First-principles data

formula	symmetry	system	theory	remark	result
monoclinic Mg(BF$_{4}$)$_{2}$	C2/c	-	r²SCAN+rVV10	-	conduction-band effective mass 0.66 m₀
hexagonal Ba$_{3}$Mn$_{2}$ZrO$_{9}$	P6$_{3}$/mmc	-	r²SCAN+U	-	ratio of bulk to shear moduli (K/G) 1.69; v$_{l}$ 6.42 km s⁻¹; shear-wave speed c$_{s}$ 3.70 km s⁻¹; average sound velocity 4.11 km s⁻¹; T$_{Debye}$ 515 K; minimum phonon thermal conductivity 1.4 W/m-K
orthorhombic OsSi$_{2}$	Cmce	substitutional ruthenium on the osmium site (site 2 of 2), 1-in-8 replacement	PBEsol+DMFT	-	largest lasting magnetic moment of any d shell in the paramagnetic regime 0.000 μB; highest instantaneous on-site magnetic moment of the d electrons 1.339 μB
zinc-blende GaAs	F-43m	Si on Ga's site, in the growth that favours it most	r²SCAN with HSE06 band edges	further charges may be stable	energy of formation for net charge +1 with the electron chemical potential at the VBM -0.28 eV; energy of formation for net charge 0 with the electron chemical potential at the VBM 1.07 eV